1. P-4m2 Ga2AsP(001) [zincblende (100)] with an I-42d zinc tin phosphide (100) overlayer, coincidence cell 4: r2SCAN+rVV10 (remark: not checked against measurements) valence offset (film less substrate) -0.10 eV, conduction offset (film less substrate) -0.20 eV